r2SCAN gives umangite (Cu₃Se₂) a cell volume of 173.4 Å³ and a number of atoms in the cell of 10.